compound  symmetry  system  method  result
Al3Ir2Mn  No. 123  -  PET-OMat-S (machine-learned potential)  frequency of the lowest Γ-point optical mode (negative values denote imaginary frequencies) 92.16 1/cm
Cr2Ti3  No. 166  on the lattice of Ti3Mo2  HISS  frequency of the lowest Γ-point optical mode (negative values denote imaginary frequencies) -106.4 1/cm
Be5STe4  No. 160  +1% biaxial strain in the (10-10) plane  SevenNet-l3i5 (machine-learned potential)  frequency of the lowest Γ-point optical mode (negative values denote imaginary frequencies) 43.27 1/cm
HgS2TeZn2  No. 8  -  PET-MAD-S 1.6 (machine-learned potential)  frequency of the lowest Γ-point optical mode (negative values denote imaginary frequencies) 30.86 1/cm
GeO6Sc2Zn  No. 146  -  HSE06  frequency of the lowest Γ-point optical mode (negative values denote imaginary frequencies) 91.33 1/cm
graphite (C)  P63/mmc  +1% uniaxial strain along [1-100]  GFN1-xTB (tight binding)  frequency of the lowest Γ-point optical mode (negative values denote imaginary frequencies) 21.74 1/cm
GaAl2BP4  P3m1  -  GFN1-xTB (tight binding)  frequency of the lowest Γ-point optical mode (negative values denote imaginary frequencies) 66.28 1/cm
AsI4La4P  No. 12  on the lattice of La4AsPBr4  rVV10  frequency of the lowest Γ-point optical mode (negative values denote imaginary frequencies) 54.50 1/cm
Cd4S6SeZn3  No. 160  +1% biaxial strain in the (0001) plane, other dimensions held  SevenNet-l3i5 (machine-learned potential)  frequency of the lowest Γ-point optical mode (negative values denote imaginary frequencies) 23.44 1/cm
Ti2TaW5  C2/m  -  PBEsol  frequency of the lowest Γ-point optical mode (negative values denote imaginary frequencies) 132.5 1/cm
Ge4SSeTe2  No. 160  -1% biaxial strain in the (0001) plane  PET-OMat-S (machine-learned potential)  frequency of the lowest Γ-point optical mode (negative values denote imaginary frequencies) 40.60 1/cm
B2BaIrRh  No. 119  -  PBEsol  frequency of the lowest Γ-point optical mode (negative values denote imaginary frequencies) 77.89 1/cm; basal-plane resistivity due to electron-phonon scattering at room temperature 24.51 uOhm cm; ρc (phonon-limited, 300 K) 40.95 uOhm cm; electron-phonon mass enhancement parameter λ 0.265; conduction-electron mean free path at room temperature 11.69 nm
Cr3Ir2PtZr6  No. 65  -  PBEsol  frequency of the lowest Γ-point optical mode (negative values denote imaginary frequencies) 71.95 1/cm
V3Si2  P4/mbm  -  HSE06  frequency of the lowest Γ-point optical mode (negative values denote imaginary frequencies) -182.2 1/cm
Cd4LaY  No. 216  -  PET-OMAD-S (machine-learned potential)  frequency of the lowest Γ-point optical mode (negative values denote imaginary frequencies) 58.66 1/cm
FeRuScZr  No. 216  -2.25% biaxial strain in the (001) plane  r2SCAN  frequency of the lowest Γ-point optical mode (negative values denote imaginary frequencies) 190.8 1/cm